Calculated properties

GeSiCSn (P3m1) by DFT (r2SCAN) -> unit cell volume 73.90 Å³, number of formula units Z 1, volume per atom 18.47 Å³
CoNiAl (Cm) by DFT (PBE) -> unit cell volume 139.7 Å³, number of formula units Z 4, volume per atom 11.64 Å³